Simulation summary

| formula | symmetry | theory | ħω_p [eV] | v<sub>F</sub>,rms [×10⁵ m/s] | figure of merit ρ<sub>0λ</sub> [×10⁻¹⁶ Ω m²] | lowest free-carrier plasma energy [eV] | max. plasma freq. [eV] | ρλ along the most favorable axis [×10⁻¹⁶ Ω m²] |
|---|---|---|---|---|---|---|---|---|
| barium palladium arsenide BaPd<sub>5</sub>As<sub>3</sub> | No. 63 | r2SCAN meta-GGA | 2.40 | 3.41 | 31.8 | 1.93 | 3.10 | 21.0 |
| Mg-Pd-Pt compound Mg<sub>4</sub>Pd<sub>4</sub>Pt<sub>5</sub> | No. 87 | r2SCAN meta-GGA | 3.86 | 4.20 | 15.1 | 3.74 | 3.92 | 14.7 |
| gallium chromium vanadium selenide GaCr<sub>2</sub>V<sub>2</sub>Se<sub>8</sub> | No. 44 | r2SCAN meta-GGA | 0.31 | 1.05 | 589 | 0.22 | 0.38 | 376 |
| Sc-Ru-Ga compound ScRu<sub>5</sub>Ga<sub>6</sub> | No. 71 | r2SCAN meta-GGA | 3.58 | 4.02 | 16.3 | 2.91 | 4.60 | 9.99 |